## Fe₃MoTe₄ in P4̄3m
DFT (r2SCAN) results
remark: doubtful
unit cell volume: 207.8 Å³
number of atoms in the cell: 8
volume per atom: 25.98 Å³

## Si₃GeO₈ in C2
DFT (r2SCAN) results
unit cell volume: 343.8 Å³
number of atoms in the cell: 24

## AlMn₂WB₄ in Pmmm
PET-OMat-S (machine-learned potential) results
unit cell volume: 74.09 Å³
number of atoms in the cell: 8

## B5P3Sb2 in R3m
DFT-PBEsol results
unit cell volume (hexagonal axes, 30 atoms): 419.7 Å³

## Be₃ZnSe₄ in Amm2
r2SCAN+rVV10 results
unit cell volume: 294.4 Å³
number of atoms in the cell: 16

## Nb₂AsP in Pc
r2SCAN+D3(BJ)-ATM results
unit cell volume: 132.8 Å³
number of formula units Z: 2

## SiSn in R3̄m
SevenNet-l3i5 (machine-learned potential) results
unit cell volume (hexagonal axes): 660.1 Å³
number of atoms in the cell: 24
volume per atom: 27.50 Å³

## MnNa₂F₄ in P1
DFT (r2SCAN) results
unit cell volume (Z = 3): 271.3 Å³

## Rb₄Br₂IClF₄ in Amm2
r2SCAN+SOC results
unit cell volume (24 atoms): 655.1 Å³

## Ti₅Ga₂N₃ in R3̄m
DFT-PBEsol results
unit cell volume (hexagonal axes): 359.7 Å³
number of atoms in the cell: 30
volume per atom: 11.99 Å³

## MAX-phase GaTi₂C
DFT (r2SCAN) results
unit cell volume: 108.9 Å³
number of formula units Z: 2

## Y2ZrGeTe6 in R-3m
r2SCAN+rVV10 results
unit cell volume (hexagonal axes): 959.4 Å³
number of atoms in the cell: 30
volume per atom: 31.98 Å³

## Ga2Al2As3Sb in P3m1
HISS results
unit cell volume (8 atoms): 191.8 Å³

## AlCaSiN₃ in Cc
HSE06+D3 results
unit cell volume: 272.6 Å³
number of formula units Z: 4

## Fe8Si2B3 in Pmmn
DFT (r2SCAN) results
unit cell volume: 257.9 Å³
number of atoms in the cell: 26
volume per atom: 9.920 Å³

## In₅CuSe₈ in P4̄
DFT (r2SCAN) results
unit cell volume: 393.0 Å³
number of formula units Z: 1

## Ti₂MgO₄ in Cmcm
DFT-PBEsol results
unit cell volume (28 atoms): 270.0 Å³
volume per atom: 9.643 Å³

## Sc₂LaNO₂ in P3̄m1
BEEF-vdW results
unit cell volume (6 atoms): 79.21 Å³
volume per atom: 13.20 Å³

## Ga₅Fe₂Ba in Immm
SevenNet-0 (machine-learned potential) results
unit cell volume (16 atoms): 310.8 Å³

## SnGeSeTe in Pmc21
rev-vdW-DF2 results
unit cell volume: 223.7 Å³
number of formula units Z: 2
volume per atom: 27.96 Å³

## AuCl in P4₂/ncm
rev-vdW-DF2 results
unit cell volume (Z = 4): 199.1 Å³

## Tl₂HgClF in I4̄m2
DFT (LDA) results
unit cell volume: 266.5 Å³
number of atoms in the cell: 10

## Sb₁₀Te₃ in R3̄m
PET-OMat-S (machine-learned potential) results
unit cell volume (hexagonal axes, 39 atoms): 1285 Å³

## Au2Ge in Fd-3m
PET-OMAD-S (machine-learned potential) results
unit cell volume (24 atoms): 452.8 Å³
volume per atom: 18.87 Å³